[r2SCAN shifted to the HSE06 gap] pyrite-type MnSe2 (Pa-3): direct absorption at 589 nm = 13 per μm, efficiency of an ideal solar cell 0.5 μm thick by direct absorption = 21.1 %